YbSi2O2N2 (P1, no. 1) by r2SCAN => convex hull distance ΔE_hull 25 meV atom⁻¹, cohesive energy 6.07 eV atom⁻¹, density ρ 5.65 g cm⁻³, ΔE_f with SOC -2.248 eV atom⁻¹
o-HfO2 (Pca21, no. 29), Si dopant on an O site, Wyckoff site 4a, (x, y, z) = (0.13, 0.43, 0.36), atomic chemical potentials minimizing the defect formation energy by r2SCAN with HSE06 band edges (remark: further charges may be stable) => formation energy E_f of the defect with charge +4 for a Fermi level at the top of the valence band -8.50 eV, formation energy E_f of the defect with charge +3 for a Fermi level at the top of the valence band -4.83 eV, formation energy E_f of the defect with charge +1 for a Fermi level at the top of the valence band 2.07 eV, formation energy E_f of the defect with charge 0 for a Fermi level at the top of the valence band 5.98 eV, formation energy E_f of the defect with charge -1 for a Fermi level at the top of the valence band 10.61 eV, formation energy E_f of the defect with charge -2 for a Fermi level at the top of the valence band 15.13 eV
C12H16CaK2N12O16 (C2/m, no. 12), Ba dopant on a K site, in equilibrium with the host's decomposition products by r2SCAN+rVV10 with HSE06 band edges (remark: further charges may be stable) => formation energy E_f of the defect with charge +1 for a Fermi level at the top of the valence band -2.85 eV, formation energy E_f of the defect with charge 0 for a Fermi level at the top of the valence band 1.88 eV
MgHfTiAg (Cmm2, no. 35) by PBEsol => Debye temperature from elastic wave velocities 299.9 K
Na3ScPu2Se6 (C2/m) by r2SCAN+rVV10 => ΔH_f -1.78 eV atom⁻¹
Zr5Si2Se2 (Cmce) by r2SCAN => ΔH_f -1.16 eV atom⁻¹
Pd5BiSe (P4/mmm, no. 123) by r2SCAN => reflectivity (450 nm) 54 %, reflectivity (550 nm) 57 %, reflectivity (633 nm) 57 %, reflectivity (650 nm) 58 %
Gd4PtHg2Ga (Pmmm, no. 47), uniaxial strain ε = -1.5% along [010] by PBEsol => lattice constant a 3.619 Å, b-axis length 6.968 Å, cell parameter along the c axis 7.405 Å, density ρ 11.52 g cm⁻³, mean nearest-neighbour (NN) spacing 3.071 Å, shortest Gd nearest-neighbour distance 3.019 Å
Sc5Sn3Si (P63/mcm), (10-11) surface, ending in half a plane of Sc2Si over Sn by r2SCAN => work function 3.59 eV
Li7Ge2(010) slab (Cmmm, no. 65), top layer Ge, then Li by r2SCAN => perpendicular relaxation of the outermost germanium atoms away from the slab's central plane -0.10 Å
Ag2NiAu (P4/mmm, no. 123), at 3 gigapascals by PBEsol+DMFT => max. long-lived d moment (PM state) 0.445 Bohr magnetons, largest unscreened (instantaneous) d-shell local moment 1.002 Bohr magnetons
Ca2LaZn (P4mm, no. 99) by r2SCAN => density of electronic states at ε_F 0.62 per eV per atom